Calculated properties

Q: What does the Bethe-Salpeter equation for an X-ray absorption spectrum (on r²SCAN's bands) give for Pr$_{2}$CF$_{2}$ [P$\bar{3}$m1]?
A: The F K-edge XANES first-peak cross section (BSE) is 0.77 Mb.